{"compound": "SrZn2AlSi", "space_group": "C2", "method": "OFR2", "unit cell volume [Å³]": 191.5, "number of formula units Z": 2}
{"compound": "Y8C3As2", "space_group": "C2/m", "method": "r2SCAN meta-GGA", "unit cell volume [Å³]": 629.5, "number of atoms in the cell": 26}
{"compound": "CaCu5-type YNi5", "method": "DFT-LDA", "unit cell volume (Z = 1) [Å³]": 75.55}
{"compound": "CsCo2P2", "space_group": "I4/mmm", "method": "r2SCAN meta-GGA", "unit cell volume [Å³]": 196.5, "number of atoms in the cell": 10, "volume per atom [Å³]": 19.65}
{"compound": "V (vanadium)", "space_group": "P6_3/mmc", "method": "MS0", "unit cell volume (4 atoms) [Å³]": 54.77}
{"compound": "Rb2NaGdCl6", "space_group": "P4/mnc", "method": "r2SCAN+rVV10", "unit cell volume [Å³]": 584.8, "number of atoms in the cell": 20}
{"compound": "K2CoF6", "space_group": "Fm-3m", "method": "r2SCAN meta-GGA", "unit cell volume [Å³]": 534.3, "number of formula units Z": 4}
{"compound": "HfZrNbN3", "space_group": "P3m1", "method": "DFT (PBE)", "unit cell volume (6 atoms) [Å³]": 69.46}